Calculations on orthorhombic Ba3Zn9Al2 (Immm) with DFT-r2SCAN yield an energy above hull of 96 meV/atom, a cohesive energy of 2.07 eV/atom, a states at Fermi level of 0.41 per eV per atom, an unenhanced Sommerfeld coefficient of 13.4 mJ/(mol K²) and a density of 5.46 g/cm³. Calculations on rhombohedral AgZnAl2 (R3m) with DFT-r2SCAN yield an energy above hull of 16 meV/atom, a cohesive energy of 2.89 eV/atom, a states at Fermi level of 0.18 per eV per atom, an unenhanced Sommerfeld coefficient of 1.68 mJ/(mol K²) and a density of 5.96 g/cm³.